Computed values

PET-OMAD-S (machine-learned potential) gives Ti4SnC2Se (P-6m2) (at 20 GPa) a V/N of 12.4 Å³/atom.

r2SCAN meta-GGA predicts that LaCoZn2 (R3m) has a calculated E_gap of 0.00 eV.

GGA-PBEsol predicts that the (110) surface plane of MgW4Ir5 (#123) (7.9 Å film) has a work function Φ of 4.89 eV.

r2SCAN meta-GGA gives Ti2CoNi9 (P4/mmm) a CIE L* of 84, a color coordinate a* of 1, a b* value of -2 and a chroma in the CIE L*a*b* colour space of 2.

DD-RSH-CAM gives Sr on Ag's site in AgCuInGaTe4 (I-4) a (0/+) thermodynamic transition level above the valence band edge of 1.40 eV and a donor ionization energy (0/+) of 0.00 eV.

rVV10 predicts that MgGeO3 (#11) has a wavenumber of the lowest-lying optical phonon at the Brillouin zone centre (negative if imaginary) of 83.70 1/cm.

r2SCAN meta-GGA gives SrTm2S4 (#62) an effective electron mass in the b direction of 0.29 m_e, an electron m* (∥ c) of 0.65 m_e and an electron mass parallel to the a-axis of 1.0 m_e.

r2SCAN+rVV10 with HSE06 band edges predicts that the ZnTiO3 (0001) [R-3]/Li2O (111) [Fm-3m] heterointerface has a valence band discontinuity ΔE_v (positive if higher in the film) of -0.63 eV and a conduction band discontinuity ΔE_c (positive if higher in the film) of -2.53 eV.

r2SCAN+rVV10 predicts that Rb3Cd2Cl7 (#139) has a calculated E_gap of 3.23 eV.

r2SCAN meta-GGA predicts that Ba5Ho8Zn4O21 (#87) has a bulk-to-shear modulus ratio of 2.12, a longitudinal speed of sound of 5.22 km/s, a shear wave velocity of 2.81 km/s, an average speed of sound of 3.13 km/s, a θ_D of 387 K and a κ_min of 1.0 W/m-K.

B3PW91 predicts that B7NP6 (#119) has a calculated E_gap of 1.80 eV.

r2SCAN meta-GGA gives Sc2TiNi9 (P4/mmm) a number of 3d electrons per scandium atom in filled states of 2.1, a centroid of the occupied Sc 3d PDOS (E_F = 0) of -2.53 eV, a number of 3d electrons per titanium atom in filled states of 3.0, a centroid of the occupied Ti 3d PDOS (E_F = 0) of -2.67 eV, a number of 3d electrons per nickel atom in filled states of 8.9 and a centroid of the occupied Ni 3d PDOS (E_F = 0) of -1.90 eV.